Calculated properties

At the r²SCAN level, monoclinic Zn$_{2}$Te$_{3}$O$_{8}$ in #15 (for T = 300 K) shows a frequency ω at which the normalized cumulative κ$_{L}$ reaches 50% of 40 1/cm and a frequency ω at which the normalized cumulative κ$_{L}$ reaches 90% of 221 1/cm.
According to r²SCAN, monoclinic Tb$_{3}$ONSe$_{2}$ in #12 (for T = 300 K) has a frequency ω at which the normalized cumulative κ$_{L}$ reaches 50% of 51 1/cm and a frequency ω at which the normalized cumulative κ$_{L}$ reaches 90% of 144 1/cm.
According to r2SCAN+rVV10, tetragonal AgCd$_{2}$AlTe$_{4}$ in #121 (for T = 300 K) has a frequency ω at which the normalized cumulative κ$_{L}$ reaches 50% of 18 1/cm and a frequency ω at which the normalized cumulative κ$_{L}$ reaches 90% of 55 1/cm.
According to r2SCAN+rVV10, hexagonal Sr$_{4}$OBr$_{6}$ in #186 (for T = 300 K) has a frequency ω at which the normalized cumulative κ$_{L}$ reaches 50% of 28 1/cm and a frequency ω at which the normalized cumulative κ$_{L}$ reaches 90% of 108 1/cm.
At the r²SCAN level, orthorhombic Ta$_{5}$B$_{6}$ in #65 (for T = 300 K) shows a frequency ω at which the normalized cumulative κ$_{L}$ reaches 50% of 127 1/cm and a frequency ω at which the normalized cumulative κ$_{L}$ reaches 90% of 184 1/cm.
At the r²SCAN level, AgZn2GaS4 in I-42m (at 300 K) shows a frequency ω at which the normalized cumulative κ$_{L}$ reaches 50% of 34 1/cm and a frequency ω at which the normalized cumulative κ$_{L}$ reaches 90% of 114 1/cm.
At the r²SCAN level, trigonal Ho$_{2}$O$_{2}$Se in #164 (for T = 600 K) shows a frequency ω at which the normalized cumulative κ$_{L}$ reaches 50% of 82 1/cm and a frequency ω at which the normalized cumulative κ$_{L}$ reaches 90% of 142 1/cm.
According to r²SCAN, hexagonal Co$_{2}$Al$_{5}$ in #194 (for T = 300 K) has a frequency ω at which the normalized cumulative κ$_{L}$ reaches 50% of 95 1/cm and a frequency ω at which the normalized cumulative κ$_{L}$ reaches 90% of 203 1/cm.
At the r2SCAN+rVV10 level, tetragonal Al$_{2}$Se$_{2}$S in #109 (for T = 300 K) shows a frequency ω at which the normalized cumulative κ$_{L}$ reaches 50% of 33 1/cm and a frequency ω at which the normalized cumulative κ$_{L}$ reaches 90% of 107 1/cm.
According to r²SCAN, Zn2(PO4)(OH) in P-1 (at 300 K) has a frequency ω at which the normalized cumulative κ$_{L}$ reaches 50% of 46 1/cm and a frequency ω at which the normalized cumulative κ$_{L}$ reaches 90% of 142 1/cm.
At the r2SCAN+rVV10 level, In2TeS4 in I4/m (at 600 K) shows a frequency ω at which the normalized cumulative κ$_{L}$ reaches 50% of 36 1/cm and a frequency ω at which the normalized cumulative κ$_{L}$ reaches 90% of 93 1/cm.
At the r2SCAN+U level, tetragonal CrGeWO$_{6}$ in #102 (for T = 600 K) shows a frequency ω at which the normalized cumulative κ$_{L}$ reaches 50% of 80 1/cm and a frequency ω at which the normalized cumulative κ$_{L}$ reaches 90% of 230 1/cm.